DFT results

rev-vdW-DF2 run on Ge2BiSb3Te8 in R3m, #160 finished: unit cell volume (hexagonal axes, Z = 3) = 1324 Å³
DFT (PBEsol) run on MgCu2VTe4 in I-42m finished: unit cell volume (16 atoms) = 437.2 Å³, volume per atom = 27.33 Å³
r2SCAN meta-GGA run on orthorhombic CsPbBr3 finished: unit cell volume (20 atoms) = 813.0 Å³, volume per atom = 40.65 Å³
HSE06 hybrid DFT run on KTaB2O6 in Pmn2_1, #31 finished: unit cell volume = 274.2 Å³, number of atoms in the cell = 20
r2SCAN+rVV10 run on grumiplucite (Bi2HgS4) finished: unit cell volume (Z = 4) = 710.1 Å³
MACE-MPA-0 (machine-learned potential) run on Ti3NbCN3 in Cm finished: unit cell volume = 159.1 Å³, number of formula units Z = 2
HSE06+D3(BJ) run on NbTe2Br2 in P-1 finished: unit cell volume = 272.5 Å³, number of atoms in the cell = 10
r2SCAN meta-GGA run on Sr4Nb5O15 in C2/c finished: unit cell volume = 1283 Å³, number of formula units Z = 4, volume per atom = 13.36 Å³